L10 GaTi was studied in r2SCAN, where its bulk modulus equals 128 GPa.